Computed values

BaGeAs2O8 (space group C2/m), -0.5% biaxial strain in the (001) plane
functional: hybrid DFT (HSE06)
min. optical phonon freq. at Γ (imag. as negative): 56.72 cm^-1

orthorhombic Li2MgBr4 (space group Cmmm), Va_{Li} defect
functional: r2SCAN with HSE06 band edges
remark: further charges may be stable
unpaired electron count at charge 0: 1
unpaired electron count at charge -1: 0.00